r²SCAN predicts that Co3 Se4 V1 (space group R3m) has a volume of the conventional unit cell (hexagonal axes) of 500.6 Å³ and a number of formula units Z of 3.

GGA-PBE gives K6AsI3 (space group R3) a volume of the unit cell (hexagonal axes, 30 atoms) of 1590 Å³.